Calculated properties

1. PrHoAl4 in F-43m: DFT (r2SCAN) theoretical density 5.50 g/cm^3, energy relative to competing phases 17 meV atom⁻¹, Fermi-level density of states 0.84 per eV per atom
2. SiOI2 in Cmc21: r2SCAN+rVV10 theoretical density 3.47 g/cm^3, energy relative to competing phases 75 meV atom⁻¹, cohesive energy 3.96 eV/atom
3. chromium vanadate in Cmmm: r2SCAN+U theoretical density 4.78 g/cm^3, energy relative to competing phases 83 meV atom⁻¹, Fermi-level density of states 0.27 per eV per atom
4. H3SiAsO6 in P63: r2SCAN+rVV10 theoretical density 3.72 g/cm^3, energy relative to competing phases 53 meV atom⁻¹, cohesive energy 4.54 eV/atom
5. zirconium tetrachloride in C2/m: r2SCAN+rVV10 theoretical density 2.88 g/cm^3, energy relative to competing phases 44 meV atom⁻¹, cohesive energy 4.36 eV/atom [measured: ZrCl4 (P2/c): cohesive energy 4.28 eV per atom (heats of formation); ZrCl4 (monoclinic, P2/c): density 2.803 g/cm³ (288 K)]
6. Cr2Lu2C3 in C2/m: DFT (r2SCAN) theoretical density 9.15 g/cm^3, energy relative to competing phases -25 meV atom⁻¹, cohesive energy 5.87 eV/atom, Fermi-level density of states 0.35 per eV per atom
7. Li6NBr2F in Fm-3m: r2SCAN+D4 theoretical density 2.85 g/cm^3, energy relative to competing phases 93 meV atom⁻¹
8. LaRhTe in F-43m: DFT (r2SCAN) theoretical density 8.01 g/cm^3, energy relative to competing phases 23 meV atom⁻¹, cohesive energy 5.14 eV/atom
9. Hf4UN5 in R-3m: DFT (r2SCAN) theoretical density 13.94 g/cm^3, energy relative to competing phases 14 meV atom⁻¹, cohesive energy 7.34 eV/atom, Fermi-level density of states 0.35 per eV per atom
10. SrPd2In2 in P4/nmm: DFT-PBEsol theoretical density 7.67 g/cm^3, Fermi-level density of states 0.51 per eV per atom
11. tungsten dinitride in P-3m1: DFT-PBE theoretical density 7.76 g/cm^3, energy relative to competing phases 504 meV atom⁻¹, cohesive energy 6.18 eV/atom [measured: WN2 (phase not stated): density 7.7 g/cm³ (298 K)]
12. Mn3Se2S4 in P3m1: r2SCAN+rVV10 theoretical density 4.34 g/cm^3, energy relative to competing phases 7 meV atom⁻¹, cohesive energy 3.88 eV/atom, Fermi-level density of states 0.16 per eV per atom
13. Ru3LuB2 in P6/mmm: DFT (r2SCAN) theoretical density 10.77 g/cm^3, cohesive energy 6.44 eV/atom, Fermi-level density of states 0.59 per eV per atom
14. Co3Th3Sb4 in I-43d: DFT (r2SCAN) theoretical density 10.09 g/cm^3, energy relative to competing phases 67 meV atom⁻¹, cohesive energy 4.93 eV/atom, Fermi-level density of states 0.85 per eV per atom
15. Pt5SbP in P4/mmm: DFT (r2SCAN) theoretical density 16.55 g/cm^3, energy relative to competing phases 106 meV atom⁻¹, cohesive energy 5.17 eV/atom, Fermi-level density of states 0.62 per eV per atom
16. SnCo2Th in Fm-3m: DFT (r2SCAN) theoretical density 10.51 g/cm^3, energy relative to competing phases 132 meV atom⁻¹, cohesive energy 4.86 eV/atom, Fermi-level density of states 0.39 per eV per atom
17. Co2Sr2O5 in Pm: r2SCAN+U theoretical density 5.20 g/cm^3, energy relative to competing phases 25 meV atom⁻¹, Fermi-level density of states 0.07 per eV per atom
18. Ga4Zn6Cu5Li5 in I-4: DFT (r2SCAN) theoretical density 6.57 g/cm^3, energy relative to competing phases 28 meV atom⁻¹, cohesive energy 2.59 eV/atom, Fermi-level density of states 0.21 per eV per atom
19. tantalum dihydride in P-3m1: DFT (r2SCAN) theoretical density 13.17 g/cm^3, Fermi-level density of states 0.21 per eV per atom
20. potassium germanium chloride in R3c: r2SCAN+rVV10 theoretical density 2.53 g/cm^3, energy relative to competing phases 36 meV atom⁻¹, cohesive energy 3.29 eV/atom
21. Ir2UAs2 in P4/nmm: DFT-PBE theoretical density 14.15 g/cm^3, energy relative to competing phases 198 meV atom⁻¹, cohesive energy 5.78 eV/atom, Fermi-level density of states 1.44 per eV per atom
22. FeMnSe2 in P-3m1: DFT (r2SCAN) theoretical density 6.00 g/cm^3, cohesive energy 3.81 eV/atom
23. Au2KSb in P4/nmm: r2SCAN+rVV10 theoretical density 8.20 g/cm^3, cohesive energy 3.15 eV/atom
24. Sc2HfZrN4 in P4/mmm: DFT (r2SCAN) theoretical density 7.47 g/cm^3, energy relative to competing phases 4 meV atom⁻¹, cohesive energy 7.02 eV/atom, Fermi-level density of states 0.21 per eV per atom
25. Co7Ge in Im-3m: DFT (r2SCAN) theoretical density 8.92 g/cm^3, cohesive energy 4.63 eV/atom, Fermi-level density of states 0.78 per eV per atom
26. VMn3PN5 in P21: DFT (r2SCAN) theoretical density 4.68 g/cm^3, energy relative to competing phases 49 meV atom⁻¹, cohesive energy 4.92 eV/atom
27. Cr3Si-type RhNb3: DFT-PBEsol theoretical density 9.510 g/cm^3, average nearest-neighbour interatomic distance 2.629 Å, unit-cell parameter a 5.108 Å, average distance from the Rh site to its 12 nearest neighbors 2.855 Å [measured: a = 5.137 Å (A15)]
28. Ac3CaH11 in R3m: DFT (r2SCAN) theoretical density 6.20 g/cm^3, energy relative to competing phases 18 meV atom⁻¹, cohesive energy 3.21 eV/atom
29. K2BeTiO4 in P21: DFT (r2SCAN) theoretical density 2.96 g/cm^3, cohesive energy 5.39 eV/atom
30. Th4BaN5 in P4/nmm: r2SCAN+rVV10 theoretical density 10.42 g/cm^3, energy relative to competing phases 54 meV atom⁻¹, cohesive energy 6.83 eV/atom, Fermi-level density of states 0.29 per eV per atom
31. Co in Fm-3m, no spin: DFT-PBE theoretical density 9.50 g/cm^3, cohesive energy 4.82 eV/atom, Fermi-level density of states 2.14 per eV per atom [measured: Co (fcc, Fm-3m): cohesive energy 440 kJ/mol (heat of atomization at 298 K); Co (α (cubic), Fm-3m): density 8.789 g/cm³]
32. BaK in P-3m1: DFT (r2SCAN) theoretical density 2.04 g/cm^3, cohesive energy 1.43 eV/atom